Calculated properties

Q: What does PBEsol+DMFT give for tetragonal Al3Co4Ti (I4/mmm) (external pressure of 9 GPa)?
A: The Sommerfeld coefficient γ is 24.384 mJ/(mol K²).

Task: estimate the PBEsol+DMFT result for tetragonal CoIn2 (I4/mcm).
Answer: Sommerfeld coefficient γ 6.147 mJ/(mol K²)

Q: What does PBEsol+DMFT give for rhombohedral MgNi4P2 (R-3m)?
A: The Sommerfeld coefficient γ is 11.515 mJ/(mol K²).

Task: estimate the PBEsol+DMFT result for rhombohedral Mg2N2Ni3Y3 (R-3m).
Answer: Sommerfeld coefficient γ 11.22 mJ/(mol K²)